Sr2Ir3PdSi4 (P-4m2)
functional: DFT-r2SCAN
real part of the relative permittivity at 633 nm: -10
absorptive part ε_2 of the complex permittivity for 633 nm light: 11

BaCaNi (P21/m)
functional: r²SCAN+rVV10
real part of the relative permittivity at 633 nm: -4.2
absorptive part ε_2 of the complex permittivity for 633 nm light: 12

Ta6NbRh (Amm2)
functional: DFT-r2SCAN
real part of the relative permittivity at 633 nm: -7.0
absorptive part ε_2 of the complex permittivity for 633 nm light: 25

NdCuGe2 (Cmcm)
functional: DFT-r2SCAN
real part of the relative permittivity at 633 nm: -3.8
absorptive part ε_2 of the complex permittivity for 633 nm light: 23

La2Rh4InSn3 (P-4m2)
functional: DFT-r2SCAN
real part of the relative permittivity at 633 nm: 0.13
absorptive part ε_2 of the complex permittivity for 633 nm light: 15

Am2Ti2O5S2 (I4/mmm)
functional: DFT-r2SCAN
real part of the relative permittivity at 633 nm: 6.5
absorptive part ε_2 of the complex permittivity for 633 nm light: 1.2

Pd5Cu4Ga (P4/mmm)
functional: DFT-r2SCAN
real part of the relative permittivity at 633 nm: -9.9
absorptive part ε_2 of the complex permittivity for 633 nm light: 17

Ni2RhPtSi2 (P4mm)
functional: DFT-r2SCAN
real part of the relative permittivity at 633 nm: 6.8
absorptive part ε_2 of the complex permittivity for 633 nm light: 22

TaW8Mo3 (C2/m)
functional: DFT-r2SCAN
real part of the relative permittivity at 633 nm: 0.52
absorptive part ε_2 of the complex permittivity for 633 nm light: 28

NbCoNiRh (Pmmm)
functional: DFT-r2SCAN
real part of the relative permittivity at 633 nm: 6.1
absorptive part ε_2 of the complex permittivity for 633 nm light: 49

Zr2Fe3Si (P63/mmc)
functional: DFT-r2SCAN
real part of the relative permittivity at 633 nm: -0.34
absorptive part ε_2 of the complex permittivity for 633 nm light: 28

Pd5B2 (C2/c)
functional: DFT-r2SCAN
real part of the relative permittivity at 633 nm: -5.5
absorptive part ε_2 of the complex permittivity for 633 nm light: 20

SrCaSi4 (P-3m1)
functional: DFT-r2SCAN
real part of the relative permittivity at 633 nm: 13
absorptive part ε_2 of the complex permittivity for 633 nm light: 13

praseodymium arsenide (PrAs) (P4/mmm)
functional: r²SCAN+rVV10
real part of the relative permittivity at 633 nm: 8.0
absorptive part ε_2 of the complex permittivity for 633 nm light: 13

Y4NiRu2 (R-3m)
functional: DFT-r2SCAN
real part of the relative permittivity at 633 nm: -3.3
absorptive part ε_2 of the complex permittivity for 633 nm light: 16

La3Mg2In4 (C2/m)
functional: DFT-r2SCAN
real part of the relative permittivity at 633 nm: 0.69
absorptive part ε_2 of the complex permittivity for 633 nm light: 21

WRu2Ir (Amm2)
functional: DFT-r2SCAN
real part of the relative permittivity at 633 nm: 17
absorptive part ε_2 of the complex permittivity for 633 nm light: 41

VCo2Zn (P4/mmm)
functional: DFT-r2SCAN
real part of the relative permittivity at 633 nm: 11
absorptive part ε_2 of the complex permittivity for 633 nm light: 30

ScHfRuRh (P4mm)
functional: DFT-r2SCAN
real part of the relative permittivity at 633 nm: -1.9
absorptive part ε_2 of the complex permittivity for 633 nm light: 15

CaFe6Ge6 (P6/mmm)
functional: DFT-r2SCAN
real part of the relative permittivity at 633 nm: 5.9
absorptive part ε_2 of the complex permittivity for 633 nm light: 21

copper manganese antimonide (MnCuSb) (F-43m)
functional: DFT-r2SCAN
real part of the relative permittivity at 633 nm: 11
absorptive part ε_2 of the complex permittivity for 633 nm light: 19

LaYSe2 (R-3m)
functional: r²SCAN+rVV10
real part of the relative permittivity at 633 nm: -2.8
absorptive part ε_2 of the complex permittivity for 633 nm light: 3.2

Li2MgIr (P-43m)
functional: DFT-r2SCAN
real part of the relative permittivity at 633 nm: -12
absorptive part ε_2 of the complex permittivity for 633 nm light: 19

Ba4PtAg (P4/mmm)
functional: DFT-r2SCAN
real part of the relative permittivity at 633 nm: -4.4
absorptive part ε_2 of the complex permittivity for 633 nm light: 3.7